First-principles data

r2SCAN+rVV10 predicts that Sr2AuAs (Amm2, #38) has an Au 5d PDOS per atom integrated over occupied states of 9.8, a mean energy of the filled gold 5d states measured from the Fermi level of -4.20 eV, an As 4s PDOS per atom integrated over occupied states of 1.8, a mean energy of the filled arsenic 4s states measured from the Fermi level of -9.77 eV, an As 4p PDOS per atom integrated over occupied states of 4.8 and a mean energy of the filled arsenic 4p states measured from the Fermi level of -1.39 eV. r2SCAN+DMFT at 600 K with a fixed double counting, paramagnetic gives Zr6FeSb2 (P-62m, #189) a calculated paramagnetic-phase band gap from dynamical mean-field theory of 0.0 eV, a correlation-induced mass enhancement calculated with DMFT of 1.11, a DMFT electronic specific heat coefficient per formula unit of 28.0 mJ/(mol K²), a largest equal-time local moment along one axis in DMFT of 1.81 Bohr magnetons and a max. long-lived local moment mz (DMFT, PM phase) of 0.40 Bohr magnetons.